Simulation summary

- LiSrTa2O6F in Imma: r²SCAN effective mass of electrons along the crystallographic a axis 0.66 m0, electron effective mass along c 0.76 m0, me* along b 1.4 m0